## Mg3IrPd2 (space group Cmmm)
r2SCAN results
unit-cell volume: 366.5 Å³
number of formula units Z: 4

## B1 CaSe
PET-OMAD-S (machine-learned potential) results
unit-cell volume (8 atoms): 202.0 Å³

## Be2HgSSe2 (space group Cmc2_1)
r2SCAN results
unit-cell volume (Z = 4): 467.0 Å³

## CrInO4 (space group P-3m1)
HSE06 results
unit-cell volume (12 atoms): 203.5 Å³